Computed values

Cu1 Fe1 Pt2 in I4/mmm, no. 139
functional: r2SCAN meta-GGA
average Bader charge of Fe: 0.94 e
average Bader charge of Pt: -0.63 e
average Bader charge of Cu: 0.31 e

Ge1 Se4 Ti1 in Cmc2_1, no. 36
functional: r²SCAN+rVV10
average Bader charge of Ti: 1.62 e
average Bader charge of Ge: 0.62 e
average Bader charge of Se: -0.56 e